Computed values

Sn(NH2)2F2 [C2/m] (at a temperature of 300 K) was studied in r2SCAN+rVV10, where its median phonon MFP for thermal transport equals 21 nm, its median velocity of the phonons responsible for heat conduction equals 4.1 km/s and its median τ of heat-carrying phonons equals 5.5 ps.